trigonal BaAl2C2 [P-3m1] | r²SCAN+D3(BJ) | volume: 15.2 Å³ per atom
Mn2PdZn9 [C2/m] | r²SCAN | volume: 14.1 Å³ per atom
orthorhombic Sc2Mo4Si5 [Ibam] | r²SCAN (remark: metallic, and in good metals electrons carry most of the heat) | bulk over shear modulus: 1.64 | longitudinal sound speed: 7.53 km/s | transverse sound speed: 4.37 km/s | mean sound speed: 4.85 km/s | Debye temperature: 583 K | minimum lattice thermal conductivity: 1.5 W/(m K)
tetragonal Rh2PdZn3 [P4/mmm], at 4 GPa | r²SCAN | lattice constant a: 2.981 Å | lattice constant c: 8.914 Å | density: 10.66 g/cm³ | mean distance to the nearest neighbour: 2.565 Å | shortest distance from Pd to its first shell of neighbours: 2.610 Å | longest distance from Pd to its first shell of neighbours: 2.610 Å
cubic Fe2MnSi [Fm-3m] | rVV10 (remark: in its own antiferromagnetic order) | net moment: 0.00 μB per atom [expt.: saturation moment per atom 0.583 μB (L2_1)]
lammerite-β (copper(II) orthoarsenate) [P21/c] | r²SCAN+U | energy of formation: -1.17 eV per atom
rhombohedral CsRbPtH2 [R3m] | MACE-MPA-0+D3(BJ) (machine-learned potential) | shear modulus (Hill average): 4.28 GPa | Young's modulus (Hill average): 11.71 GPa | elastic constant C11: 21.68 GPa | elastic constant C12: 13.42 GPa | elastic constant C13: 9.61 GPa | elastic constant C33: 23.85 GPa
monoclinic Li2Ag8Pb5Mg5S20 [C2], neutral Ag vacancy defect, Ag-rich | r²SCAN+rVV10 | defect formation energy: 1.30 eV
calcium metagermanate garnet, O vacancy defect, site 16f at 0.07 0.33 0.03 | r²SCAN with HSE06 band edges (remark: further charges may be stable) | zero phonon line (hole capture at charge 0): 2.62 eV | relaxation energy (hole capture at charge 0): 1.10 eV | mean phonon energy (hole capture at charge 0): 58 meV | lower bound on the Huang Rhys factor (hole capture at charge 0): 19.0 | classical barrier to nonradiative capture (hole capture at charge 0): 0.53 eV | emission peak if radiative (hole capture at charge 0): 1.52 eV
monoclinic Na2LuScSeS3 [Pm] | r²SCAN | hole mass (harmonic mean over directions): 0.526 m_e
tetragonal MgZnGeSiAs4 [I-4] | r²SCAN | theoretical band gap: 1.34 eV
rhombohedral Y8PSe4S3 [R-3m] | r²SCAN | band centre from the Fermi level (filled shells, S 3p): -5.68 eV
NiAs-type chromium(II) telluride | r²SCAN | site moments (Cr): 3.86 μB | site moments (Te): -0.16 μB [expt.: ordered moment 2.45 μB (NiAs type, for Cr)]
tetragonal Ti2Mn2Rh2GeSi [P-4m2] | r²SCAN | field gradient Vzz (Ge): 0.165 ×10²¹ V/m² | field gradient's asymmetry (Ge): 0.00 | quadrupole coupling size (Ge): 0.781 MHz | highest NQR line (Ge): 0.130 MHz | field gradient Vzz (Si): -0.038 ×10²¹ V/m² | field gradient's asymmetry (Si): 0.00
B19 TiAu [Pmma], -3% biaxial strain in the (100) plane | GGA-PBEsol | lowest optical phonon at the zone centre (negative if imaginary): 64.22 cm⁻¹
orthorhombic SrZrO3(010)/face-centered cubic Al(100) stack | r²SCAN+rVV10 (remark: this method missed its lab check) | static permittivity of the film's bulk crystal along the normal: 36.0 | electronic permittivity of the film's bulk crystal along the normal: 4.25